Computed values

Formula; Symmetry; System; Method; Remark; Result; experiment
4H-SnS2; P6_3mc; at 6 GPa; r2SCAN+D3(BJ); -; change in cell volume -11.76 %; -
W4TiC5; P-6m2; -; PBEsol; -; min. optical phonon freq. at Γ (imag. as negative) 79.41 cm^-1; -
LaY4Bi5; Immm; -; r2SCAN+rVV10; -; density of states at the Fermi level 0.11 per eV per atom; -
tetragonal BaAuSeF; P4/nmm; -; r²SCAN; -; electron band mass 0.31 mₑ; -
tetragonal BaPtZn2Sn intermetallic; I4mm; -; MS0; -; heat of formation -0.53 eV atom⁻¹; -
monoclinic C17H17N3O2; Pc; -; r2SCAN+rVV10; -; atomic volume 9.0 Å³ per atom; -
cubic calcium indium oxide (CaIn5O8); F-43m; -; r²SCAN; -; "critical temperature for superconductivity with Coulomb parameter μ* = 0.10 16 K; critical temperature for superconductivity with Coulomb parameter μ* = 0.16 11 K"; -
triclinic C8H7O9Tb; P-1; -; r2SCAN+rVV10; 4f levels left out; "distance to the convex hull 125 meV/atom; theoretical density 2.93 g/cm3"; -
melt-quenched amorphous Zr0.54Ta0.27Hf0.19Ox; -; -; r2SCAN+rVV10; a learned potential made the glass; "κ_min (Cahill-Pohl, 300 K) 0.97 W/(m K); glass-limit thermal conductivity from Cahill's formula for T ≫ Θ_D 1.1 W/(m K); v_L 5.15 km/s; transverse sound velocity 2.68 km/s"; -
BaSr; Imma; -; r²SCAN; -; theoretical E_gap 0.00 eV; -
orthorhombic La2Pt3Ga5 intermetallic; Ibam; -; r²SCAN; -; "real permittivity ε′ at 633 nm -0.56; Im(ε) at 633 nm 14"; -
scheelite-type CaSeO4; -; -; LDA; doubtful: it includes the strain energy of another functional's geometry; heat of formation -1.95 eV atom⁻¹; CaSeO4 (phase not stated): formation enthalpy -265.25 kcal/mol, or -1.9171 eV/atom (298 K)
monoclinic potassium nickel chromium selenide (K2Ni2CrSe4); C2/m; -; r²SCAN; -; "number of 4p electrons per selenium atom in filled states 4.9; occupied Se 4p band centre relative to E_F -3.28 eV"; -
orthorhombic cesium potassium bromide (CsK3Br4); Cmmm; -; r2SCAN+rVV10; -; "d_NN(K–Br) 3.23 angstrom; d_NN(Cs–Br) 3.49 angstrom"; -
orthorhombic sodium sulfide (Na2S5); Pnma; -; HSE06; -; "theoretical smallest direct gap 2.37 eV; theoretical density 1.94 g/cm3; formation energy ΔE_cp relative to the most competing phases 44 meV/atom"; density 2.08 g/cm³
hexagonal MoP; -; +3% shear strain between [0001] and [11-20]; r²SCAN; -; "nearest-neighbor distance averaged over all atoms 2.422 angstrom; shortest bond length from Mo to its first coordination sphere 2.422 angstrom; longest Mo bond length in the first coordination shell 2.485 angstrom"; -
orthorhombic Li2Si3O7; Pbcm; -; r²SCAN; -; "ratio of bulk to shear moduli (K/G) 1.62; longitudinal wave velocity 7.48 km/s; shear-wave speed c_s 4.35 km/s; average speed of sound 4.83 km/s; Debye temperature 629 K; minimum lattice contribution to the thermal conductivity 1.7 W/(m K)"; -
Ni(111) on LaOBr(001) (matlockite structure); -; -; r2SCAN+rVV10 with HSE06 band edges; -; Schottky barrier Φ_n 1.35 eV; -
monoclinic calcium cadmium arsenide (Ca2Cd2As3); C2/m; -; r²SCAN; -; electron band mass 0.22 mₑ; -
triclinic zinc indium oxide (Zn3In2O6); P1; -; r²SCAN; -; "average Bader volume of Zn 10.5 Å3; average Bader volume of In 12.7 Å3; average Bader volume of O 13.6 Å3"; -
cubic NbMnFeGa intermetallic; F-43m; -; r²SCAN; -; "volume dependence of the magnetic moment, ∂ln m/∂ln V 0.98; hydrostatic bulk modulus 142 GPa"; -
orthorhombic NiRh4Ir intermetallic; Cmc2_1; -; r²SCAN; -; "saturation magnetic polarisation J_s 0.35 T; spin polarization of the density of states at the Fermi level -2 %"; -
AlB2-type ZrB2; -; +4.5% shear strain between [0001] and [1-100]; PBEsol; -; ρ(300 K) 5.0 μΩ-cm; unstrained ZrB2 (P6/mmm): resistivity 9 μΩ cm
hexagonal strontium lanthanum platinum phosphide (SrLaPt2P2); P6_3/mmc; -; r²SCAN; -; resistivity–mean free path product along the worst axis 703 ×10⁻¹⁶ Ω m²; -